## SnGeO3 (Cmcm)
TM results
unit cell volume (20 atoms): 248.9 Å³

## Sr2Rh5B4 (Fmmm)
r²SCAN results
unit cell volume (Z = 4): 627.4 Å³

## In3AlP4 (Pm)
r2SCAN+SOC results
unit cell volume: 194.5 Å³
number of formula units Z: 1

## SrCdSi3 (I4mm)
PET-MAD-S 1.6 (machine-learned potential) results
unit cell volume: 211.3 Å³
number of formula units Z: 2
volume per atom: 21.13 Å³

## Co2TaTe2 (P21/m)
r²SCAN results
unit cell volume (Z = 2): 209.3 Å³
volume per atom: 20.93 Å³

## ZrTiNbN3 (Imm2)
SevenNet-0 (machine-learned potential) results
unit cell volume: 132.6 Å³
number of atoms in the cell: 12
volume per atom: 11.05 Å³

## ordered In0.5Ga0.5O (P-6m2)
PBE+D3(BJ) results
unit cell volume: 121.7 Å³
number of atoms in the cell: 8
volume per atom: 15.21 Å³

## Cu16Hg7IrSi8Te24S8 (Cm)
r2SCAN+rVV10 results
unit cell volume: 3194 Å³
number of formula units Z: 2
volume per atom: 24.95 Å³

## ZnTiO3 (C2/m)
PW91 results
unit cell volume: 232.8 Å³
number of formula units Z: 4
volume per atom: 11.64 Å³

## YCuAu (P-6m2)
r²SCAN results
unit cell volume (3 atoms): 59.97 Å³

## YBiO3 (P4/nmm)
r2SCAN+D4 results
unit cell volume (10 atoms): 156.2 Å³

## SiGe (Cm)
PET-OMat-S (machine-learned potential) results
unit cell volume: 568.1 Å³
number of formula units Z: 12

## SnF3 (Fm-3m)
r2SCAN+rVV10 results
unit cell volume: 652.5 Å³
number of formula units Z: 8
volume per atom: 20.39 Å³

## Zn4SiIBr3 (P-43m)
DFT-LDA results
unit cell volume: 243.4 Å³
number of formula units Z: 1

## RuIn4 (Im-3m)
r²SCAN results
unit cell volume: 240.3 Å³
number of atoms in the cell: 10

## Sr3Ca3HfO8 (C2/m)
r²SCAN results
unit cell volume (30 atoms): 480.1 Å³

## La2Fe2CSi2 (C2/m)
GGA-PBEsol results
unit cell volume (14 atoms): 239.3 Å³

## ZnHg3Se4 (P-43m)
revPBE+D3 results
unit cell volume: 213.0 Å³
number of formula units Z: 1

## AuVO3 (R-3)
LDA+U results
unit cell volume (hexagonal axes, 30 atoms): 348.3 Å³

## Sn2TeSe2S4 (C2)
HSE06+D3(BJ) results
unit cell volume: 419.9 Å³
number of atoms in the cell: 18

## ZnV2O6 (C2)
MACE-MPA-0 (machine-learned potential) results
remark: doubtful
unit cell volume: 269.1 Å³
number of formula units Z: 2

## AgAuNi10 (C2/m)
r²SCAN results
remark: doubtful
unit cell volume (24 atoms): 281.3 Å³

## TiGe2N4 (Pnma)
r2SCAN+rVV10 results
unit cell volume: 338.5 Å³
number of formula units Z: 4

## RbSrCl3 (Pm-3m)
r2SCAN+rVV10 results
unit cell volume (5 atoms): 176.1 Å³
volume per atom: 35.23 Å³

## Sc5Ni2Bi (I4/mcm)
r²SCAN results
unit cell volume (Z = 4): 662.4 Å³
volume per atom: 20.70 Å³

## SmPd2Sn (P63/mmc)
GGA-PBE results
unit cell volume (8 atoms): 169.4 Å³

## GaSb3S6 (P21/m)
r2SCAN+rVV10 results
unit cell volume: 511.2 Å³
number of atoms in the cell: 20

## MgIn2Sn (Cmmm)
GGA-PBEsol results
unit cell volume (Z = 2): 197.8 Å³
volume per atom: 24.73 Å³

## YGaSe3 (Pnma)
MACE-MPA-0+D3(BJ) (machine-learned potential) results
unit cell volume: 449.5 Å³
number of formula units Z: 4
volume per atom: 22.47 Å³

## Rb3TeF (Pm-3m)
PET-OMAD-S (machine-learned potential) results
unit cell volume (5 atoms): 164.3 Å³

## Fe8Al3 (R-3m)
r²SCAN results
unit cell volume (hexagonal axes): 803.9 Å³
number of formula units Z: 6
volume per atom: 12.18 Å³

## LuNbSi2 (Pmc21)
GGA-PBE results
unit cell volume (8 atoms): 138.5 Å³
volume per atom: 17.31 Å³